Simulation summary

Compound & Space group & Method & Result \\
\hline
KFeScS$_3$ & P2$_1$/m, no. 11 & r²SCAN & hole mass 3° off [101] 1.7 m0; b-axis hole effective mass 7.3 m0; hole mass 7° off [10−1] 41 m0 \\
CaSn$_2$I$_6$ & R-3m, no. 166 & r2SCAN+rVV10 & m* of holes parallel to the (001) plane 3.2 m0; effective mass of holes in the c direction 4.2 m0 \\
PuTa4O12 & I4/mmm & r²SCAN & m* of holes parallel to the (001) plane 6.7 m0; effective mass of holes in the c direction 8.1 m0 \\
α-B2O3 & P3121 & r²SCAN & m* of holes parallel to the (001) plane 9.4 m0; effective mass of holes in the c direction 8.7 m0 \\
RaFeOsO$_6$ & P312, no. 149 & r2SCAN+U & m* of holes parallel to the (001) plane 6.1 m0 \\
Na3Y2UTe6 & #12 & r2SCAN+rVV10 & b-axis hole effective mass 25 m0; valence-band hole effective mass at an angle of 3° to a 37 m0 \\
Cs$_5$Cu$_3$I$_2$Cl$_6$ & Cmcm, no. 63 & r2SCAN+rVV10 & effective mass of holes in the c direction 2.4 m0 \\
La$_2$CuTiO$_6$ & P2$_1$/c, no. 14 & r²SCAN & hole effective mass along the a axis 0.81 m0; b-axis hole effective mass 0.98 m0 \\
PtGa$_2$Br$_8$ & C2/m, no. 12 & r2SCAN+rVV10 & valence-band hole effective mass at an angle of 5° to a 3.5 m0; b-axis hole effective mass 11 m0; hole effective mass at 5° from the normal to the ab plane 13 m0 \\
Np(OH)$_2$Cl & P2$_1$/m, no. 11 & r²SCAN & valence-band hole effective mass at an angle of 6° to a 48 m0 \\
CaZn$_2$(O$_2$)(PO$_4$)$_2$ & C2/c, no. 15 & r²SCAN & hole effective mass at 3° from the normal to the ab plane 9.7 m0; b-axis hole effective mass 11 m0; valence-band hole effective mass at an angle of 3° to a 16 m0 \\
CuVS$_3$ & Pnma, no. 62 & r²SCAN & hole effective mass along the a axis 0.85 m0; b-axis hole effective mass 0.94 m0; effective mass of holes in the c direction 3.1 m0 \\
K3Sr2MoO6 & C2/m & r2SCAN+U & b-axis hole effective mass 41 m0 \\
Na$_2$PO$_2$N & Cmc2$_1$, no. 36 & r²SCAN & effective mass of holes in the c direction 4.2 m0; b-axis hole effective mass 7.4 m0 \\
Te$_2$SO$_7$ & Pmn2$_1$, no. 31 & r2SCAN+rVV10 & hole effective mass along the a axis 1.3 m0; effective mass of holes in the c direction 3.1 m0; b-axis hole effective mass 7.5 m0 \\
Cs2GeSe3 & C2/m & r2SCAN+rVV10 & b-axis hole effective mass 1.4 m0; hole effective mass at 16° from the normal to the ab plane 2.3 m0; valence-band hole effective mass at an angle of 16° to a 3.6 m0 \\
CsRb$_3$Bi$_2$O$_5$ & Cm, no. 8 & r²SCAN & effective mass of holes in the c direction 7.4 m0; b-axis hole effective mass 11 m0; hole effective mass along a* 46 m0 \\
Cs$_2$KIn$_3$F$_{12}$ & R-3m, no. 166 & r²SCAN & m* of holes parallel to the (001) plane 15 m0; effective mass of holes in the c direction 7.5 m0 \\
K$_2$GeI$_2$Cl$_2$ & I4/mmm, no. 139 & r2SCAN+rVV10 & m* of holes parallel to the (001) plane 0.16 m0 \\
Sr3MgOs2O9 & P-3m1 & r²SCAN & m* of holes parallel to the (001) plane 1.9 m0; effective mass of holes in the c direction 4.2 m0 \\
RbSbSe$_2$ & P-1, no. 2 & r2SCAN+rVV10 & hole mass 6° off [111] 1.4 m0; effective mass of holes at 21° to the b-axis 5.7 m0; hole mass 32° off [10−1] 10 m0 \\
Ca$_4$Al$_2$Si$_2$O$_{11}$ & C2, no. 5 & r²SCAN & b-axis hole effective mass 1.6 m0; hole effective mass along the a axis 2.0 m0 \\
Ca$_4$SbPO & I4mm, no. 107 & r²SCAN & m* of holes parallel to the (001) plane 0.34 m0; effective mass of holes in the c direction 2.0 m0 \\
Li$_2$SrRu$_2$O$_7$ & I4/mmm, no. 139 & r²SCAN & m* of holes parallel to the (001) plane 1.2 m0; effective mass of holes in the c direction 16 m0 \\
AuPuI$_6$ & P-1, no. 2 & r2SCAN+rVV10 & hole mass 22° off [110] 3.0 m0; hole mass 15° off [1−1−1] 6.7 m0; hole mass 19° off [101] 9.8 m0 \\
Ag3Ga3SiSe8 & P-4 & r2SCAN+rVV10 & m* of holes parallel to the (001) plane 1.3 m0; effective mass of holes in the c direction 1.4 m0 \\
Ac$_2$(CN$_2$)S$_2$ & C2/m, no. 12 & r²SCAN & effective hole mass along a direction tilted 7° from the normal to the b–c plane 0.70 m0; b-axis hole effective mass 1.8 m0; effective mass of holes at 7° to the c-axis 4.0 m0 \\
Cs$_2$Ag$_3$Br$_5$ & C2/m, no. 12 & r2SCAN+rVV10 & effective mass of holes in the c direction 0.67 m0; b-axis hole effective mass 14 m0; hole effective mass along a* 49 m0 \\
PdAuF$_6$ & P-1, no. 2 & r²SCAN & hole mass 15° off [1−11] 0.70 m0; hole mass 11° off [1−1−1] 6.3 m0 \\
borane trimethylamine complex & P2$_1$/c, no. 14 & r2SCAN+rVV10 & effective mass of holes in the c direction 6.5 m0; b-axis hole effective mass 13 m0 \\
BaB4Se7 & Pmn21 & r²SCAN & effective mass of holes in the c direction 0.36 m0; b-axis hole effective mass 1.8 m0; hole effective mass along the a axis 3.1 m0 \\
C$_{24}$H$_{12}$I$_4$N$_2$ & P-1, no. 2 & r2SCAN+rVV10 & valence-band hole effective mass at an angle of 6° to a 0.63 m0; effective mass of holes at 4° to the b-axis 8.2 m0 \\